DFT results

* monoclinic As<sub>2</sub>SiMoO<sub>8</sub> [Pm]: rev-vdW-DF2 unit-cell volume (Z = 1) 175.7 Å³, volume per atom 14.64 Å³
* hexagonal CsPdBr<sub>3</sub> [P6<sub>3</sub>/mmc]: r²SCAN cell volume 308.6 Å³, number of atoms in the cell 10, volume per atom 30.86 Å³
* Cs2SeBr6 [Fm-3m]: PBE unit cell volume (36 atoms) 1379 Å³
* rock-salt CsI: r²SCAN unit-cell volume 473.6 Å³, number of atoms in the cell 8
* hexagonal MnWP<sub>2</sub> [P6<sub>3</sub>/mmc]: AM05 unit cell volume 104.4 Å³, number of formula units Z 2
* tetragonal CdSn<sub>4</sub>Te<sub>5</sub> [I4/mmm]: PBEsol volume of the conventional unit cell (Z = 2) 604.3 Å³
* hexagonal Sc<sub>2</sub>Ni<sub>3</sub>Si [P6<sub>3</sub>/mmc]: r²SCAN+rVV10 cell volume V (Z = 2) 162.1 Å³
* 9R-BaGeO<sub>3</sub>: SevenNet-0 (machine-learned potential) conventional cell volume (hexagonal axes) 616.1 Å³, number of atoms in the cell 45
* HgZn7SeTe7 [Pm]: Stillinger-Weber (force field) cell volume (16 atoms) 451.4 Å³
* rhombohedral CaY<sub>2</sub>GeO<sub>6</sub> [R-3]: PET-OMat-S (machine-learned potential) unit cell volume (hexagonal axes, 30 atoms) 390.6 Å³, volume per atom 13.02 Å³
* HfSnO4 [R-3m]: MACE-MPA-0 (machine-learned potential) cell volume V (hexagonal axes, Z = 3) 198.8 Å³
* rhombohedral In<sub>3</sub>Al<sub>2</sub>AsSb<sub>4</sub> [R3m]: PBEsol0+SOC unit cell volume (hexagonal axes) 910.7 Å³, number of atoms in the cell 30